The (001) surface of CsBa3(CN2)(N3)F4 in P21212 was studied in band alignment in G0W0 (on r²SCAN's bands), where its surface ionisation energy by G0W0 at the most stable face equals 6.34 eV and its surface electron affinity by G0W0 equals 0.72 eV. The (001) surface plane of tetragonal LuOI (lutetium oxide iodide) in P4/nmm, no. 129 was studied in band alignment in G0W0 (on r²SCAN's bands), where its surface ionisation energy by G0W0 at the most stable face equals 7.68 eV and its surface electron affinity by G0W0 equals 2.56 eV. tetragonal CdZnTe2(110) in I-42d, no. 122 was studied in band alignment in G0W0 (on r²SCAN's bands), where its surface ionisation energy by G0W0 at the most stable face equals 6.24 eV and its surface electron affinity by G0W0 equals 4.18 eV.